Simulation summary

In experiments on unstrained WC (P-6m2), the resistivity is 19 μΩ cm.
Q: What does DFT (PBEsol) give for hexagonal WC [P-6m2] (+0.75% biaxial strain in the (10-10) plane)?
A: The bulk resistivity at room temperature is 12 μΩ cm.

As measured, unstrained B2Ta (AlB2 type, P6/mmm) has a resistivity of 33 μΩ cm.
Task: estimate the DFT (PBEsol) result for AlB2-type B2Ta [P6/mmm] (+1.8% shear deformation between [1-100] and [0001]).
Answer: bulk resistivity at room temperature 10 μΩ cm

Q: What does DFT (r2SCAN) give for cubic Laves phase Ir2Y?
A: The bulk resistivity at room temperature is 74 μΩ cm.

Experimentally, unstrained Hf (hcp, P63/mmc) has a resistivity of 30 μΩ cm (273 K).
Q: What does DFT (PBEsol) give for hcp Hf [P63/mmc] (+2% biaxial strain in the (0001) plane, other dimensions held)?
A: The bulk resistivity at room temperature is 32 μΩ cm.

Q: What does DFT (r2SCAN) give for PSbZr2 [P6_3/mmc]?
A: The bulk resistivity at room temperature is 30 μΩ cm.

Experiment gives CNb2 (hcp, P63/mmc) a resistivity of 65 μΩ cm (298 K).
Task: estimate the DFT (PBEsol) result for CNb2 [P-3m1].
Answer: bulk resistivity at room temperature 35 μΩ cm

Task: estimate the DFT (r2SCAN) result for cubic Laves phase Al2Ho.
Answer: bulk resistivity at room temperature 33 μΩ cm

Q: What does DFT (PBEsol) give for Al2TaTi [P4/mmm] (periodic 1/1 multilayer)?
A: The bulk resistivity at room temperature is 16 μΩ cm.

When Lu (hcp, P63/mmc) at ambient pressure is measured, the resistivity is 58.2 μΩ cm (298 K).
Task: estimate the DFT (r2SCAN) result for Lu [P63/mmc] (at 8 GPa).
Answer: bulk resistivity at room temperature 46 μΩ cm

In experiments on unstrained Ir (cubic, Fm-3m), the resistivity is 4.7 μΩ cm (273 K).
Q: What does DFT (r2SCAN) give for fcc Ir [Fm-3m] (+3.6% shear strain between [001] and [110])?
A: The bulk resistivity at room temperature is 5 μΩ cm.

Task: estimate the DFT (r2SCAN) result for As3Sn [R-3m].
Answer: bulk resistivity at room temperature 28 μΩ cm

Q: What does DFT (PBEsol) give for A15 AuZr3 [Pm-3n]?
A: The bulk resistivity at room temperature is 49 μΩ cm.